Computed values

Task: estimate the r2SCAN with HSE06 band edges result for holmium on the lutetium site (Ho_Lu) in thortveitite-type lutetium disilicate (Δμ at the growth limit of lowest defect ΔHf).
Answer: formation energy E_f of the defect with charge 0 for a Fermi level at the top of the valence band 0.03 eV

Task: estimate the r2SCAN+rVV10 with HSE06 band edges result for Sr on Ag's site in AgMg2AlTe4 (space group I-42m) (in the growth that favours it most).
Answer: formation energy E_f of the defect with charge +1 for a Fermi level at the top of the valence band 0.32 eV and formation energy E_f of the defect with charge -1 for a Fermi level at the top of the valence band 5.05 eV

Q: What does r2SCAN with HSE06 band edges give for an yttrium antisite on the indium site (Y_In) in hexagonal yttrium indate (YInO3) (space group P63cm, no. 185) (Δμ at the growth limit of lowest defect ΔHf)?
A: The formation energy E_f of the defect with charge 0 for a Fermi level at the top of the valence band is 0.39 eV.

Task: estimate the r2SCAN with HSE06 band edges result for hydrogen in an interstitial position (H_i) in monoclinic SrGaTaO5 (space group C2/c, no. 15) (Δμ at the growth limit of lowest defect ΔHf).
Answer: formation energy E_f of the defect with charge +1 for a Fermi level at the top of the valence band -2.33 eV and formation energy E_f of the defect with charge -1 for a Fermi level at the top of the valence band 6.13 eV

Q: What does r2SCAN with HSE06 band edges give for Ti vacancy in Sr2CaTi3O9 (space group Pm) (site 2c at 0.5 0.25 0.01, in the growth that favours it most) (remark: further charges may be stable)?
A: The formation energy E_f of the defect with charge +2 for a Fermi level at the top of the valence band is 3.26 eV, the formation energy E_f of the defect with charge +1 for a Fermi level at the top of the valence band is 4.37 eV, the formation energy E_f of the defect with charge 0 for a Fermi level at the top of the valence band is 5.39 eV, the formation energy E_f of the defect with charge -1 for a Fermi level at the top of the valence band is 6.96 eV, the formation energy E_f of the defect with charge -2 for a Fermi level at the top of the valence band is 8.58 eV and the formation energy E_f of the defect with charge -4 for a Fermi level at the top of the valence band is 10.84 eV.

Q: What does r2SCAN with HSE06 band edges give for fluorine on the oxygen site (F_O) in praseodymium indate perovskite (Wyckoff position 4c at (0.45, 0.25, 0.62), growth conditions giving the defect its lowest formation energy)?
A: The formation energy E_f of the defect with charge +1 for a Fermi level at the top of the valence band is -2.11 eV, the formation energy E_f of the defect with charge 0 for a Fermi level at the top of the valence band is 2.08 eV and the formation energy E_f of the defect with charge -1 for a Fermi level at the top of the valence band is 6.62 eV.

Task: estimate the r2SCAN+rVV10 with HSE06 band edges result for F on S's site in Ag2CdSnSe3S (space group Cm) (in the growth that favours it most).
Answer: formation energy E_f of the defect with charge +1 for a Fermi level at the top of the valence band 0.73 eV and formation energy E_f of the defect with charge -1 for a Fermi level at the top of the valence band 2.09 eV

Q: What does r2SCAN+rVV10 with HSE06 band edges give for a tin antisite on the sulfur site (Sn_S) in 4H-stannic sulfide (at (0, 0, 0.12) on Wyckoff site 2a, growth optimized to form this defect) (remark: further charges may be stable)?
A: The formation energy E_f of the defect with charge +4 for a Fermi level at the top of the valence band is -4.16 eV, the formation energy E_f of the defect with charge +3 for a Fermi level at the top of the valence band is -2.65 eV, the formation energy E_f of the defect with charge +2 for a Fermi level at the top of the valence band is -1.22 eV and the formation energy E_f of the defect with charge +1 for a Fermi level at the top of the valence band is 0.69 eV.

Task: estimate the r2SCAN with HSE06 band edges result for selenium on the bromine site (Se_Br) in monoclinic K2(OH)Br (space group P21/m, no. 11) (Δμ at the growth limit of lowest defect ΔHf).
Answer: formation energy E_f of the defect with charge +3 for a Fermi level at the top of the valence band -1.76 eV, formation energy E_f of the defect with charge +2 for a Fermi level at the top of the valence band -1.31 eV, formation energy E_f of the defect with charge +1 for a Fermi level at the top of the valence band 0.03 eV, formation energy E_f of the defect with charge 0 for a Fermi level at the top of the valence band 0.98 eV and formation energy E_f of the defect with charge -1 for a Fermi level at the top of the valence band 3.43 eV

Task: estimate the r2SCAN with HSE06 band edges result for a vacancy on the calcium sublattice (V_Ca) in tetragonal LiCa2C3H (space group P4/mbm, no. 127) (Δμ at the growth limit of lowest defect ΔHf) (remark: further charges may be stable).
Answer: formation energy E_f of the defect with charge -2 for a Fermi level at the top of the valence band 3.03 eV

Q: What does r2SCAN with HSE06 band edges give for N on O's site in AlSiO3 (space group P-31m) (in the growth that favours it most) (remark: further charges may be stable)?
A: The formation energy E_f of the defect with charge 0 for a Fermi level at the top of the valence band is 2.75 eV and the formation energy E_f of the defect with charge -1 for a Fermi level at the top of the valence band is 5.01 eV.

Q: What does r2SCAN+rVV10 with HSE06 band edges give for hydrogen in an interstitial position (H_i) in monoclinic In2Ta3Cl9 (space group C2/m, no. 12) (Δμ at the growth limit of lowest defect ΔHf)?
A: The formation energy E_f of the defect with charge +1 for a Fermi level at the top of the valence band is 0.50 eV.

Task: estimate the r2SCAN with HSE06 band edges result for Cl on S's site in alpha-YSF (space group P4/nmm) (in the growth that favours it most) (remark: further charges may be stable).
Answer: formation energy E_f of the defect with charge +1 for a Fermi level at the top of the valence band -2.29 eV and formation energy E_f of the defect with charge 0 for a Fermi level at the top of the valence band -0.04 eV

Task: estimate the r2SCAN+rVV10 with HSE06 band edges result for silicon on the gallium site (Si_Ga) in orthorhombic Sr2GaAlSe5 (space group Cmc21, no. 36) (Δμ at the growth limit of lowest defect ΔHf) (remark: further charges may be stable).
Answer: formation energy E_f of the defect with charge +1 for a Fermi level at the top of the valence band -1.04 eV and formation energy E_f of the defect with charge -1 for a Fermi level at the top of the valence band 3.28 eV

Q: What does r2SCAN with HSE06 band edges give for Nd on Cu's site in Cu3AsS4 (space group Pmn21) (site 2a at 0 0.16 0, in the growth that favours it most) (remark: further charges may be stable)?
A: The formation energy E_f of the defect with charge +2 for a Fermi level at the top of the valence band is 2.02 eV and the formation energy E_f of the defect with charge 0 for a Fermi level at the top of the valence band is 2.87 eV.

Q: What does r2SCAN with HSE06 band edges give for a vacancy on the zinc sublattice (V_Zn) in monoclinic Cu2ZnSiTeS3 (space group Cm, no. 8) (Δμ at the growth limit of lowest defect ΔHf)?
A: The formation energy E_f of the defect with charge 0 for a Fermi level at the top of the valence band is 1.47 eV, the formation energy E_f of the defect with charge -1 for a Fermi level at the top of the valence band is 1.59 eV and the formation energy E_f of the defect with charge -2 for a Fermi level at the top of the valence band is 2.12 eV.

Task: estimate the r2SCAN with HSE06 band edges result for chromium on the tantalum site (Cr_Ta) in anosovite-type tritantalum pentanitride (8f (0, 0.13, 0.56), at equilibrium with the competing phases the host would decompose into).
Answer: formation energy E_f of the defect with charge +1 for a Fermi level at the top of the valence band 1.89 eV, formation energy E_f of the defect with charge 0 for a Fermi level at the top of the valence band 2.66 eV, formation energy E_f of the defect with charge -1 for a Fermi level at the top of the valence band 3.66 eV and formation energy E_f of the defect with charge -2 for a Fermi level at the top of the valence band 4.96 eV

Q: What does r2SCAN with HSE06 band edges give for a silicon antisite on the nitrogen site (Si_N) in orthorhombic LiSi2N3 (space group Cmc21, no. 36) (at (0, 0.23, 0.57) on Wyckoff site 4a, growth optimized to form this defect) (remark: further charges may be stable)?
A: The formation energy E_f of the defect with charge +2 for a Fermi level at the top of the valence band is 0.74 eV, the formation energy E_f of the defect with charge +1 for a Fermi level at the top of the valence band is 2.74 eV, the formation energy E_f of the defect with charge 0 for a Fermi level at the top of the valence band is 4.81 eV and the formation energy E_f of the defect with charge -1 for a Fermi level at the top of the valence band is 8.32 eV.

Q: What does r2SCAN with HSE06 band edges give for the nitrogen self-interstitial (N_i) in hexagonal Sr3GaN3 (space group P63/m, no. 176) (Δμ at the growth limit of lowest defect ΔHf)?
A: The formation energy E_f of the defect with charge 0 for a Fermi level at the top of the valence band is 2.29 eV, the formation energy E_f of the defect with charge -1 for a Fermi level at the top of the valence band is 3.97 eV and the formation energy E_f of the defect with charge -2 for a Fermi level at the top of the valence band is 6.11 eV.

Q: What does r2SCAN with HSE06 band edges give for Zr vacancy in HfZr3O8 (space group P1) (site 1a at 0.0 0.5 0.56, in the growth that favours it most)?
A: The formation energy E_f of the defect with charge +1 for a Fermi level at the top of the valence band is 5.75 eV, the formation energy E_f of the defect with charge 0 for a Fermi level at the top of the valence band is 6.63 eV, the formation energy E_f of the defect with charge -1 for a Fermi level at the top of the valence band is 8.14 eV, the formation energy E_f of the defect with charge -2 for a Fermi level at the top of the valence band is 9.86 eV and the formation energy E_f of the defect with charge -4 for a Fermi level at the top of the valence band is 13.42 eV.

Task: estimate the r2SCAN with HSE06 band edges result for silver on the lanthanum site (Ag_La) in hexagonal lanthanum sesquioxide (Δμ at the growth limit of lowest defect ΔHf) (remark: further charges may be stable).
Answer: formation energy E_f of the defect with charge +2 for a Fermi level at the top of the valence band -0.14 eV, formation energy E_f of the defect with charge +1 for a Fermi level at the top of the valence band 1.55 eV, formation energy E_f of the defect with charge 0 for a Fermi level at the top of the valence band 2.24 eV, formation energy E_f of the defect with charge -1 for a Fermi level at the top of the valence band 4.15 eV, formation energy E_f of the defect with charge -2 for a Fermi level at the top of the valence band 5.81 eV and formation energy E_f of the defect with charge -3 for a Fermi level at the top of the valence band 10.82 eV

Q: What does r2SCAN with HSE06 band edges give for B on Si's site in γ-Si3N4 (space group Fd-3m) (site 8a at 0.12 0.12 0.12, in the growth that favours it most)?
A: The formation energy E_f of the defect with charge +1 for a Fermi level at the top of the valence band is 4.31 eV, the formation energy E_f of the defect with charge 0 for a Fermi level at the top of the valence band is 4.55 eV and the formation energy E_f of the defect with charge -1 for a Fermi level at the top of the valence band is 5.23 eV.

Task: estimate the r2SCAN+rVV10 with HSE06 band edges result for N on Se's site in Zn2TeSe (space group I-42d) (in the growth that favours it most).
Answer: formation energy E_f of the defect with charge 0 for a Fermi level at the top of the valence band 2.44 eV and formation energy E_f of the defect with charge -1 for a Fermi level at the top of the valence band 2.50 eV

Q: What does r2SCAN with HSE06 band edges give for interstitial Mg in MgGe2O5 (space group P-1) (in the growth that favours it most) (remark: further charges may be stable)?
A: The formation energy E_f of the defect with charge +2 for a Fermi level at the top of the valence band is -3.06 eV and the formation energy E_f of the defect with charge 0 for a Fermi level at the top of the valence band is 5.02 eV.

Q: What does r2SCAN+rVV10 with HSE06 band edges give for the barium self-interstitial (Ba_i) in orthorhombic BaHgSe2 (space group Pmc21, no. 26) (Δμ at the growth limit of lowest defect ΔHf) (remark: further charges may be stable)?
A: The formation energy E_f of the defect with charge +2 for a Fermi level at the top of the valence band is 0.10 eV and the formation energy E_f of the defect with charge 0 for a Fermi level at the top of the valence band is 1.93 eV.

Q: What does r2SCAN with HSE06 band edges give for aluminum on the boron site (Al_B) in cristobalite-like boron orthophosphate (Δμ at the growth limit of lowest defect ΔHf)?
A: The formation energy E_f of the defect with charge 0 for a Fermi level at the top of the valence band is 0.59 eV, the formation energy E_f of the defect with charge -1 for a Fermi level at the top of the valence band is 9.21 eV and the formation energy E_f of the defect with charge -2 for a Fermi level at the top of the valence band is 16.91 eV.

Q: What does r2SCAN with HSE06 band edges give for magnesium on the scandium site (Mg_Sc) in double perovskite Ba2ScSbO6 (Δμ at the growth limit of lowest defect ΔHf) (remark: further charges may be stable)?
A: The formation energy E_f of the defect with charge -1 for a Fermi level at the top of the valence band is 1.37 eV.

Q: What does r2SCAN with HSE06 band edges give for carbon on the oxygen site (C_O) in celestine (strontium sulphate) (space group Pnma, no. 62) (Wyckoff position 4c at (0.41, 0.25, 0.91), growth conditions giving the defect its lowest formation energy)?
A: The formation energy E_f of the defect with charge +4 for a Fermi level at the top of the valence band is -3.41 eV, the formation energy E_f of the defect with charge +2 for a Fermi level at the top of the valence band is -0.37 eV, the formation energy E_f of the defect with charge +1 for a Fermi level at the top of the valence band is 2.27 eV, the formation energy E_f of the defect with charge 0 for a Fermi level at the top of the valence band is 5.09 eV, the formation energy E_f of the defect with charge -1 for a Fermi level at the top of the valence band is 9.46 eV and the formation energy E_f of the defect with charge -2 for a Fermi level at the top of the valence band is 14.49 eV.

Q: What does r2SCAN with HSE06 band edges give for neodymium on the tellurium site (Nd_Te) in trigonal potassium tellurate(IV) (K2TeO3) (space group P-3, no. 147) (Δμ at the growth limit of lowest defect ΔHf) (remark: further charges may be stable)?
A: The formation energy E_f of the defect with charge 0 for a Fermi level at the top of the valence band is 2.56 eV and the formation energy E_f of the defect with charge -1 for a Fermi level at the top of the valence band is 5.66 eV.

Q: What does r2SCAN+rVV10 with HSE06 band edges give for nitrogen on the sulfur site (N_S) in orthorhombic Ag2SnSeS2 (space group Cmc21, no. 36) (Δμ at the growth limit of lowest defect ΔHf)?
A: The formation energy E_f of the defect with charge +2 for a Fermi level at the top of the valence band is 3.77 eV, the formation energy E_f of the defect with charge +1 for a Fermi level at the top of the valence band is 3.42 eV, the formation energy E_f of the defect with charge 0 for a Fermi level at the top of the valence band is 3.57 eV and the formation energy E_f of the defect with charge -1 for a Fermi level at the top of the valence band is 4.33 eV.

Task: estimate the r2SCAN+rVV10 with HSE06 band edges result for niobium on the tungsten site (Nb_W) in trigonal WMoS4 (space group P-3m1, no. 164) (Δμ at the growth limit of lowest defect ΔHf).
Answer: formation energy E_f of the defect with charge 0 for a Fermi level at the top of the valence band 0.33 eV and formation energy E_f of the defect with charge -1 for a Fermi level at the top of the valence band 0.42 eV

Task: estimate the r2SCAN with HSE06 band edges result for Li on Be's site in Cu2BeSiS4 (space group I-42m) (in the growth that favours it most) (remark: further charges may be stable).
Answer: formation energy E_f of the defect with charge -1 for a Fermi level at the top of the valence band 0.97 eV